Calculated properties

- KZnSF (#186): r²SCAN volume of the unit cell (Z = 2) 162.9 Å³, volume per atom 20.36 Å³
- Al3P2As (#156): GFN1-xTB (tight binding) volume of the unit cell (Z = 1) 128.7 Å³
- CoNi3 (#194): r²SCAN volume of the unit cell 84.73 Å³, number of atoms in the cell 8, volume per atom 10.59 Å³
- Sn3Te2Se (Cm): r²SCAN+rVV10 volume of the unit cell 362.9 Å³, number of atoms in the cell 12, volume per atom 30.24 Å³
- Cu3GaTe4 (#31): r²SCAN+rVV10 volume of the unit cell 410.7 Å³, number of atoms in the cell 16
- MgZrCo2 (#225): EAM (force field) volume of the unit cell (16 atoms) 256.6 Å³, volume per atom 16.04 Å³
- CdSnSeTe (#156): r²SCAN+rVV10 volume of the unit cell 258.3 Å³, number of atoms in the cell 8, volume per atom 32.29 Å³
- nitrogen (#194): LDA volume of the unit cell 70.28 Å³, number of atoms in the cell 4, volume per atom 17.57 Å³
- GePtO4 (#10): r²SCAN volume of the unit cell (6 atoms) 60.63 Å³, volume per atom 10.11 Å³
- Au3Ag2Sn (#12): PET-MAD-S 1.6 (machine-learned potential) volume of the unit cell (Z = 2) 224.2 Å³
- HfTiPd2Cu2Al2 (#115): PET-MAD-S 1.6 (machine-learned potential) volume of the unit cell 118.9 Å³, number of formula units Z 1
- Ca5P3 (#62): r²SCAN+rVV10 volume of the unit cell 786.6 Å³, number of formula units Z 4, volume per atom 24.58 Å³